{"formula": "orthorhombic AlO₂H(100) on hexagonal Si₃N₄(11-20)", "xc": "r2SCAN+rVV10 with HSE06 band edges", "VBO (AlO₂H relative to Si₃N₄) [eV]": -0.762, "CBO (AlO₂H relative to Si₃N₄) [eV]": 1.30}